DFT results

## Pt8Co2MnFe (P-31m), at the lattice parameters of FeMnCo2Ni8
PBEsol results
remark: doubtful: the cells may be in different spin or electronic states, so their differences needn't come from the stated change
density of states within about 0.4 eV of the Fermi energy: 1.149 states/eV per atom
spin polarization P close to the Fermi level: 15.93 %
maximum site-projected spin moment: 1.955 μB

## LaAsSe (I4/mmm)
r²SCAN+rVV10 results
La-site V_zz: 4.85 ×10²¹ V/m²
EFG asymmetry parameter η at the La site: 0.00
modulus of the lanthanum nuclear quadrupole coupling e²Qq/h: 24.2 MHz
highest NQR transition frequency for La: 5.18 MHz
As-site V_zz: -38.1 ×10²¹ V/m²
EFG asymmetry parameter η at the As site: 0.22